Calculated properties

Cs2Ga2As2O (C2/m)
functional: r²SCAN+D4
unit cell volume (14 atoms): 368.0 Å³
volume per atom: 26.29 Å³

monoclinic Sn4In3TlTi4 (Cm)
functional: r²SCAN
unit cell volume (Z = 2): 503.2 Å³